DFT results

## intermetallic Y₂RuZn₂ (No. 139)
PBEsol results
C44: 32.98 GPa
direction-averaged Drude plasma frequency: 4.524 eV
unscreened plasma energy in the basal plane: 3.961 eV
free-carrier plasma energy in the c direction: 5.479 eV
mean ρ_0 × λ over crystal directions: 15.82 10⁻¹⁶ Ω m²
product of resistivity and electron mean free path in the ab plane: 21.65 10⁻¹⁶ Ω m²

## KRhO₂ (potassium rhodium oxide) (No. 164)
MACE-MPA-0 (machine-learned potential) results
C44: 22.32 GPa
Poisson's ratio (Hill): 0.320
longitudinal sound velocity v_l (polycrystalline): 5.377 km s⁻¹
transverse wave speed c_T in a polycrystalline solid: 2.765 km s⁻¹
Θ_D (elastic): 386.7 K

## Ga₅N₄P (No. 160)
PET-MAD-S 1.6 (machine-learned potential) results
C44: 74.00 GPa
Poisson's ratio (Hill): 0.278
empirical Vickers hardness estimate: 12.06 GPa
longitudinal sound velocity v_l (polycrystalline): 6.790 km s⁻¹
transverse wave speed c_T in a polycrystalline solid: 3.766 km s⁻¹
Θ_D (elastic): 533.3 K

## WSiGe (No. 153)
BEEF-vdW results
C44: 114.1 GPa
Poisson's ratio (Hill): 0.240
longitudinal sound velocity v_l (polycrystalline): 5.713 km s⁻¹
transverse wave speed c_T in a polycrystalline solid: 3.341 km s⁻¹
Θ_D (elastic): 452.5 K

## intermetallic Ni₄Cu₃ (No. 139)
EAM (force field) results
C44: 101.6 GPa
Poisson's ratio (Hill): 0.323
longitudinal sound velocity v_l (polycrystalline): 5.366 km s⁻¹
transverse wave speed c_T in a polycrystalline solid: 2.746 km s⁻¹
Θ_D (elastic): 406.8 K

## Fe₂PtPdSi₂ (iron platinum palladium silicide) (No. 99)
PET-OMat-S (machine-learned potential) results
C44: 38.42 GPa
Poisson's ratio (Hill): 0.383
longitudinal sound velocity v_l (polycrystalline): 4.986 km s⁻¹
transverse wave speed c_T in a polycrystalline solid: 2.171 km s⁻¹
Θ_D (elastic): 309.1 K

## intermetallic V₂Fe₂PtNi₃ (No. 107), on the lattice of Mn2Fe2PtNi3
PET-OMat-S (machine-learned potential) results
C44: 119.7 GPa
Poisson's ratio (Hill): 0.327
longitudinal sound velocity v_l (polycrystalline): 5.395 km s⁻¹
transverse wave speed c_T in a polycrystalline solid: 2.736 km s⁻¹
Θ_D (elastic): 394.2 K

## BaZrNi₂Sb₂ (barium zirconium nickel antimonide) (No. 160)
SevenNet-0 (machine-learned potential) results
C44: 20.65 GPa
Poisson's ratio (Hill): 0.331
longitudinal sound velocity v_l (polycrystalline): 3.636 km s⁻¹
transverse wave speed c_T in a polycrystalline solid: 1.826 km s⁻¹
Θ_D (elastic): 209.0 K

## intermetallic ZrTiCu (No. 123)
SevenNet-l3i5 (machine-learned potential) results
C44: 47.79 GPa
Poisson's ratio (Hill): 0.368
longitudinal sound velocity v_l (polycrystalline): 5.039 km s⁻¹
transverse wave speed c_T in a polycrystalline solid: 2.300 km s⁻¹
Θ_D (elastic): 297.4 K

## MgRuRhSi (magnesium ruthenium rhodium silicide) (No. 216)
PBEsol results
C44: 92.44 GPa
direction-averaged Drude plasma frequency: 6.120 eV
mean ρ_0 × λ over crystal directions: 10.85 10⁻¹⁶ Ω m²
Poisson's ratio (Hill): 0.286
longitudinal sound velocity v_l (polycrystalline): 6.509 km s⁻¹
transverse wave speed c_T in a polycrystalline solid: 3.566 km s⁻¹

## InGa₃PSb₃ (No. 156)
PET-OMat-S (machine-learned potential) results
C44: 18.92 GPa
Poisson's ratio (Hill): 0.284
empirical Vickers hardness estimate: 3.356 GPa
longitudinal sound velocity v_l (polycrystalline): 3.796 km s⁻¹
transverse wave speed c_T in a polycrystalline solid: 2.086 km s⁻¹
Θ_D (elastic): 224.6 K

## intermetallic CaHfIr (No. 129)
PET-OMat-S (machine-learned potential) results
C44: 15.62 GPa
Poisson's ratio (Hill): 0.356
longitudinal sound velocity v_l (polycrystalline): 3.237 km s⁻¹
transverse wave speed c_T in a polycrystalline solid: 1.529 km s⁻¹
Θ_D (elastic): 176.0 K

## CaSnSe₂ (calcium tin selenide) (No. 123)
PBEsol results
C44: 16.18 GPa
Poisson's ratio (Hill): 0.271
longitudinal sound velocity v_l (polycrystalline): 4.298 km s⁻¹
transverse wave speed c_T in a polycrystalline solid: 2.410 km s⁻¹
Θ_D (elastic): 269.9 K

## intermetallic MgHfIrAl (No. 216)
PBEsol+D3(BJ)-ATM results
C44: 124.0 GPa
Poisson's ratio (Hill): 0.304
longitudinal sound velocity v_l (polycrystalline): 4.880 km s⁻¹
transverse wave speed c_T in a polycrystalline solid: 2.589 km s⁻¹
Θ_D (elastic): 343.9 K

## Sr₄N₂HCl (No. 166)
PET-OMAD-S (machine-learned potential) results
C44: 32.56 GPa
Poisson's ratio (Hill): 0.215
longitudinal sound velocity v_l (polycrystalline): 4.879 km s⁻¹
transverse wave speed c_T in a polycrystalline solid: 2.941 km s⁻¹
Θ_D (elastic): 352.4 K

## HgZrF₆ (mercury zirconium fluoride) (No. 148)
PBEsol results
remark: doubtful: the cell is unstable against strain in DFT
C44: 11.00 GPa
Poisson's ratio (Hill): 0.037
longitudinal sound velocity v_l (polycrystalline): 1.835 km s⁻¹
transverse wave speed c_T in a polycrystalline solid: 1.272 km s⁻¹
Θ_D (elastic): 154.9 K